crystal  space group  system  functional  remark  result  experiment
Zr4RhSi  P4/mcc  -  r2SCAN  -  interband ε2 (3 eV) 15; interband ε2 (5 eV) 8.9  -
YSb2  #129  -  HSE06  -  calculated band gap 0.00 eV  -
β-gallium(II) sulfide  #194  -  optB86b-vdW  -  density 3.86 g/cm³; energy above competing phases -89 meV/atom  density = 3.86 g/cm³ (298 K)
half-Heusler VRuSb  -  Se_Sb, defect formation energy minimized over growth conditions  r2SCAN with HSE06 band edges  further charges may be stable  formation energy with Fermi level in mid gap 1.44 eV  -
BeInGaSnAs4  #82  -  r2SCAN  -  volume 23.8 Å³ per atom  -
C14H12CdN8S2  #2  -  r2SCAN+rVV10  -  vibrational free energy (50 K) 187 meV/atom; vibrational free energy (100 K) 185 meV/atom; vibrational free energy (200 K) 178 meV/atom; vibrational free energy (298 K) 166 meV/atom; vibrational free energy (600 K) 109 meV/atom; vibrational free energy (1000 K) -6 meV/atom  -
Ba3PdAs4  #71  -  r2SCAN+rVV10  -  volume 30.1 Å³ per atom  -
Ba2InMoO6  #139  -  r2SCAN+U  -  vibrational free energy (50 K) 53 meV/atom; vibrational free energy (100 K) 50 meV/atom; vibrational free energy (200 K) 37 meV/atom; vibrational free energy (298 K) 16 meV/atom; vibrational free energy (600 K) -89 meV/atom; vibrational free energy (1000 K) -286 meV/atom  -